Calculated properties

compound	symmetry	method	result
C8H16N2O4	P21, #4	r2SCAN+rVV10	N 2p orbital occupancy per atom 3.8; mean energy of the filled nitrogen 2p states measured from the valence band edge -6.04 eV
La2RuIr3Si4	P-4m2, #115	r2SCAN	Ir 5d orbital occupancy per atom 8.0; occupied Ir 5d band center relative to the Fermi level -3.66 eV; Si 3p orbital occupancy per atom 2.7; occupied Si 3p band center relative to the Fermi level -4.08 eV
WNi5Rh2	C2/m, #12	r2SCAN	W 5d orbital occupancy per atom 4.9; occupied W 5d band center relative to the Fermi level -3.60 eV; Ni 3d orbital occupancy per atom 8.8; occupied Ni 3d band center relative to the Fermi level -2.09 eV; Rh 4d orbital occupancy per atom 8.3; occupied Rh 4d band center relative to the Fermi level -3.24 eV
CuAgGa2	R3m, #160	r2SCAN	Ga 4p orbital occupancy per atom 2.3; occupied Ga 4p band center relative to the Fermi level -4.23 eV
LaMgPd2Ge2	P-3m1, #164	r2SCAN	La 5d orbital occupancy per atom 2.1; occupied La 5d band center relative to the Fermi level -2.22 eV; La 4f orbital occupancy per atom 0.2; occupied La 4f band center relative to the Fermi level -1.62 eV; Pd 4d orbital occupancy per atom 9.3; occupied Pd 4d band center relative to the Fermi level -3.51 eV
Sc5Ga2Ge	I4/mcm, #140	r2SCAN	Sc 3d orbital occupancy per atom 1.8; occupied Sc 3d band center relative to the Fermi level -1.50 eV; Ga 4s orbital occupancy per atom 1.2; occupied Ga 4s band center relative to the Fermi level -6.59 eV; Ga 4p orbital occupancy per atom 2.7; occupied Ga 4p band center relative to the Fermi level -2.07 eV
Na3Mg(CO3)(PO4)	P21/m	r2SCAN	C 2p orbital occupancy per atom 1.4; mean energy of the filled carbon 2p states measured from the valence band edge -5.73 eV; P 3p orbital occupancy per atom 1.1; mean energy of the filled phosphorus 3p states measured from the valence band edge -4.69 eV; O 2p orbital occupancy per atom 5.1; mean energy of the filled oxygen 2p states measured from the valence band edge -2.57 eV
La3Pd3Cu2	Cmcm, #63	r2SCAN	Cu 3d orbital occupancy per atom 9.7; occupied Cu 3d band center relative to the Fermi level -2.96 eV
SrSc2Pt3	P4/mmm, #123	r2SCAN	Sc 3d orbital occupancy per atom 1.8; occupied Sc 3d band center relative to the Fermi level -3.05 eV; Pt 5d orbital occupancy per atom 9.1; occupied Pt 5d band center relative to the Fermi level -3.42 eV
LaIrBr	P-3m1	r2SCAN+rVV10	La 5d orbital occupancy per atom 1.8; occupied La 5d band center relative to the Fermi level -3.36 eV; La 4f orbital occupancy per atom 0.2; occupied La 4f band center relative to the Fermi level -2.32 eV; Ir 5d orbital occupancy per atom 8.0; occupied Ir 5d band center relative to the Fermi level -2.84 eV
TlNiPuF6	P-31c, #163	r2SCAN+U	Pu 6d orbital occupancy per atom 0.9; mean energy of the filled plutonium 6d states measured from the valence band edge -5.85 eV; Pu 5f orbital occupancy per atom 5.2; mean energy of the filled plutonium 5f states measured from the valence band edge -0.48 eV; F 2p orbital occupancy per atom 5.6; mean energy of the filled fluorine 2p states measured from the valence band edge -5.25 eV
Rb3Cd2Cl2F5	I4/mmm, #139	r2SCAN	F 2p orbital occupancy per atom 5.8; mean energy of the filled fluorine 2p states measured from the valence band edge -1.95 eV
In7Te	Fm-3m, #225	r2SCAN	In 5s orbital occupancy per atom 1.4; occupied In 5s band center relative to the Fermi level -4.36 eV; In 5p orbital occupancy per atom 1.6; occupied In 5p band center relative to the Fermi level -3.71 eV; Te 5s orbital occupancy per atom 1.8; occupied Te 5s band center relative to the Fermi level -11.28 eV
Cu2Ag3Au8	P2/m, #10	r2SCAN	Cu 3d orbital occupancy per atom 9.8; occupied Cu 3d band center relative to the Fermi level -2.55 eV; Ag 4d orbital occupancy per atom 9.9; occupied Ag 4d band center relative to the Fermi level -4.59 eV; Au 5d orbital occupancy per atom 9.8; occupied Au 5d band center relative to the Fermi level -4.33 eV
Ba2PtGe	P21/m, #11	r2SCAN	Ba 5p orbital occupancy per atom 6.0; occupied Ba 5p band center relative to the Fermi level -14.16 eV; Pt 5d orbital occupancy per atom 9.3; occupied Pt 5d band center relative to the Fermi level -3.04 eV; Ge 4s orbital occupancy per atom 1.7; occupied Ge 4s band center relative to the Fermi level -8.27 eV
Sr2InGe2	P4/mbm, #127	r2SCAN	In 5s orbital occupancy per atom 1.3; occupied In 5s band center relative to the Fermi level -5.24 eV; In 5p orbital occupancy per atom 2.3; occupied In 5p band center relative to the Fermi level -2.13 eV; Ge 4s orbital occupancy per atom 1.5; occupied Ge 4s band center relative to the Fermi level -8.06 eV